DFT results

With r²SCAN+rVV10, we obtain for MoNbSe8Ti2 (space group Cm, monoclinic) (remark: another spin order may be lower) a net magnetic moment of 2.14 μB/formula unit.
With HSE06+D3, we obtain for CdCu2S3SeSn (space group Cm, monoclinic) a net magnetic moment of 0.00 μB/formula unit.
Calculations on Na11Bi9 (space group I4/m) with r²SCAN yield a net magnetic moment of 0.00 μB/formula unit.
Calculations on Al16La47Nb (space group I4/mmm, tetragonal) with PBEsol yield a net magnetic moment of 0.00 μB/formula unit.